Simulation summary

crystal & symmetry & method & average volume per atom [Å³/atom] \\
\hline
scandium zirconium indium oxide (Sc2ZrInO) & P4/mmm & MACE-MPA-0 (machine-learned potential) & 18.2 \\
Zn4S2SeTe & C2/m & LDA & 17.8 \\